theta-aluminum oxide by r2SCAN meta-GGA → unit cell volume 187.4 Å³, number of atoms in the cell 20
ordered CuAl1.5Ga0.5O4 (space group R-3m, #166) by MACE-MPA-0 (machine-learned potential) → unit cell volume (hexagonal axes, 42 atoms) 418.8 Å³, volume per atom 9.972 Å³
MgZn5S6 (space group P3m1) by GGA-PBEsol → unit cell volume (Z = 1) 237.1 Å³, volume per atom 19.75 Å³
Ge3Hf3N8 (space group R3, #146) by PET-OMAD-S (machine-learned potential) → unit cell volume (hexagonal axes, Z = 3) 554.5 Å³, volume per atom 13.20 Å³
FeGe2Zr3 (space group Pnma, #62) by r2SCAN meta-GGA → unit cell volume (24 atoms) 445.9 Å³
HgS2Sc2Se2 (space group P-3m1, #164) by r2SCAN+rVV10 → unit cell volume (Z = 1) 176.2 Å³
Hf2SeTe (space group Pc, #7) by PET-OMat-S (machine-learned potential) → unit cell volume 173.4 Å³, number of formula units Z 2, volume per atom 21.67 Å³
cristobalite-type BAsO4 (space group I-4) by r2SCAN+rVV10 → unit cell volume 134.0 Å³, number of formula units Z 2, volume per atom 11.17 Å³
TiNiGe (space group Pnma) by r2SCAN+rVV10 → unit cell volume 163.1 Å³, number of atoms in the cell 12
Ba3O8SrZr2 (space group Amm2, #38) by GGA-PBEsol → unit cell volume 455.2 Å³, number of formula units Z 2
rock-salt scandium nitride (space group Fm-3m, #225) by r2SCAN meta-GGA → unit cell volume 91.01 Å³, number of atoms in the cell 8
H2NNa (space group P2_1/m, #11) by WC → unit cell volume 74.41 Å³, number of atoms in the cell 8, volume per atom 9.301 Å³
Ca3BiAs (space group Pmmn) by r2SCAN+rVV10 → unit cell volume (10 atoms) 302.9 Å³
Co5Ni6RhZr4 (space group Fmmm, #69) by GGA-PBEsol → unit cell volume (64 atoms) 816.0 Å³
Sr2CaP4 (space group Fdd2) by r2SCAN+rVV10 → unit cell volume (56 atoms) 1379 Å³
Ag2CaSi2 (space group I4/mmm, #139) by vdW-DF-C09 → unit cell volume (Z = 2) 188.8 Å³
Ca4Zn2Al (space group R-3m) by GGA-PBEsol → unit cell volume (hexagonal axes, Z = 3) 566.0 Å³, volume per atom 26.95 Å³
B3CZr4 (space group Pm-3m, #221) by r2SCAN-L → unit cell volume (Z = 1) 114.3 Å³
CdTiO3 (space group R3c) by r2SCAN meta-GGA → unit cell volume (hexagonal axes) 340.5 Å³, number of atoms in the cell 30, volume per atom 11.35 Å³
Ga4NbTiV4 (space group P4/m, #83) by HSE06 hybrid DFT → unit cell volume 146.6 Å³, number of atoms in the cell 10
GeS2Sc4Si (space group I-4m2, #119) by HSE06 hybrid DFT → unit cell volume 307.6 Å³, number of formula units Z 2
Ge6Na (space group Cmcm, #63) by HISS → unit cell volume 614.6 Å³, number of formula units Z 4
Ac4P5Th (space group I4/m, #87) by r2SCAN+rVV10 → unit cell volume (20 atoms) 592.0 Å³, volume per atom 29.60 Å³
selenium disulfide (SeS2) (space group C2, #5) by PET-MAD-S 1.6+D3(BJ) (machine-learned potential) (remark: doubtful: it relaxed to a cell whose proportions differ from the given one's by over 8%) → unit cell volume 313.1 Å³, number of atoms in the cell 12